HfTaS2Te2, neutral V_{Te} in a sheet, 36-atom cell, from the pure elements / GGA-PBEsol / defect formation energy: 2.0 eV
w-aluminum nitride, +1% biaxial strain in the (10-10) plane / PBEsol on HSE06 bands + SOC / electron mobility at 300 K (mean over directions): 882.9 cm²/(V s) / electron mobility at 300 K (in the strained plane, on average): 834.5 cm²/(V s) / electron mobility at 300 K (normal to the strained plane): 979.8 cm²/(V s) / hole mobility at 300 K (mean over directions): 62.20 cm²/(V s) / hole mobility at 300 K (in the strained plane, on average): 82.28 cm²/(V s) / hole mobility at 300 K (normal to the strained plane): 22.05 cm²/(V s); vs expt.: unstrained AlN (P63mc): electron mobility = 426 cm²/(V s), hole mobility = 14 cm²/(V s) (298 K)
Sc2GaN3 (I4/mmm), -3% uniaxial strain along [001] / GGA-PBEsol / longitudinal speed of sound in a polycrystal: 8.864 km/s / transverse speed of sound in a polycrystal: 5.272 km/s / elastic Debye temperature: 792.6 K
half-Heusler ScPtSb / r2SCAN+rVV10 / net moment: 0.0 μB/atom
tetragonal titanium tantalum hydride (TiTaH4) (P4/mmm), element: H / PBEsol, harmonic / root-mean-square displacement of H along one axis at 298 K by PBEsol: 0.128 Å
monoclinic NaFe(SO4)F (C2/c) / r2SCAN+U / net moment: 0.0 μB/atom
L12 LiAu3 / SCAN / density of states within about 0.2 eV of the Fermi level: 0.310 states/eV per atom / mean Fermi velocity: 7.492 10⁵ m/s
trigonal TiAgIn2 intermetallic (P3m1) / TPSS / density of states within about 0.2 eV of the Fermi level: 0.757 states/eV per atom / mean Fermi velocity: 2.620 10⁵ m/s